At the DFT-r2SCAN level, the (100) rock salt terbium phosphide surface shows an electron work function of 4.0 eV. At the DFT-HSE06 level, Rb3TlMn2Cl9 (No. 164) shows a computed direct band gap of 0.64 eV. According to r2SCAN+rVV10 with HSE06 band edges, Pnma GeSe(001)/P-4m2 Si3Ge(112) [diamond structure (110)] has a VBO (GeSe − Si3Ge) of -0.23 eV and a CBO (GeSe − Si3Ge) of 0.28 eV. According to DFT-r2SCAN, Ce2UN4 (No. 55) has an ω_p of 0.97 eV, a Fermi velocity v_F (rms) of 0.82 ×10⁵ m/s, a product of resistivity and mean free path of 45.0 ×10⁻¹⁶ Ω m², a plasma frequency along the direction where it is lowest of 0.69 eV, a largest principal plasma frequency of 1.34 eV and a product of resistivity and electron mean free path along the most favourable axis of 24.2 ×10⁻¹⁶ Ω m². At the RPA+ on r2SCAN's orbitals level, vacancy-mediated lanthanum self-diffusion in La2O3 (lanthanum oxide) (hexagonal, charge state -3) (remark: not checked against measurements) shows a migration energy for a single jump over the shortest distance (3.77 Å) of 2.10 eV. At the DFT-r2SCAN level, Ti5GaGe3 (No. 193) shows a Ti 3d orbital occupancy per atom of 3.0, an occupied Ti 3d band centre relative to E_F of -1.56 eV, a Ge 4s orbital occupancy per atom of 1.4, an occupied Ge 4s band centre relative to E_F of -8.94 eV, a Ge 4p orbital occupancy per atom of 3.1 and an occupied Ge 4p band centre relative to E_F of -2.99 eV. According to r2SCAN+rVV10, MgSc2Te4 (No. 227) (remark: without LO-TO splitting) has a highest optical phonon frequency at Γ of 258 cm⁻¹. At the sX-LDA level, the (11-20) SrPdTe surface (No. 187) (6.9 Å film) (remark: doubtful: this k-mesh is coarse for a metal) shows a surface ionization potential (IP) of 4.5 eV. According to DFT-r2SCAN, Sc3IrIn2 (No. 65) has a N(E_F) with SOC of 0.50 per eV per atom. According to r2SCAN+rVV10, C21H15ClO (No. 9) has an electron effective mass m_e* along the c direction of 5.8 m_e, an electron effective mass along b of 6.0 m_e and a m_e* (⊥ bc) of 15 m_e. At the DFT-r2SCAN level, MgCdSi2P4 (No. 82) shows a specific heat at constant volume at 298 K of 0.528 kJ/(kg K). According to DFT-PBEsol, CsInS2 (No. 166) (remark: without LO-TO splitting) has a highest optical phonon frequency at Γ of 277 cm⁻¹.